Q: What does r2SCAN+rVV10 give for CoTeSe2 (P2_1/m, No. 11)?
A: The cobalt 3d density of states at the Fermi energy per eV per cobalt atom is 0.66, the tellurium 5s density of states at the Fermi energy per eV per tellurium atom is 0.021, the tellurium 5p density of states at the Fermi energy per eV per tellurium atom is 0.37 and the selenium 4p density of states at the Fermi energy per eV per selenium atom is 0.41.

Q: What does r²SCAN give for Zr2Ni3Ir3 (Pmmm, No. 47)?
A: The zirconium 4d density of states at the Fermi energy per eV per zirconium atom is 0.18, the nickel 3d density of states at the Fermi energy per eV per nickel atom is 0.44 and the iridium 5d density of states at the Fermi energy per eV per iridium atom is 0.52.

Task: estimate the r²SCAN result for Hf2Pd3In (Cmmm, No. 65).
Answer: hafnium 5d density of states at the Fermi energy per eV per hafnium atom 0.64, palladium 4d density of states at the Fermi energy per eV per palladium atom 0.16, indium 5s density of states at the Fermi energy per eV per indium atom 0.085 and indium 5p density of states at the Fermi energy per eV per indium atom 0.19

Task: estimate the r²SCAN result for Ce3PrNd2N6 (C2/m).
Answer: cerium 5d density of states at the Fermi energy per eV per cerium atom 0.16, cerium 4f density of states at the Fermi energy per eV per cerium atom 1.48, praseodymium 5d density of states at the Fermi energy per eV per praseodymium atom 0.37, neodymium 5d density of states at the Fermi energy per eV per neodymium atom 0.34 and nitrogen 2p density of states at the Fermi energy per eV per nitrogen atom 0.036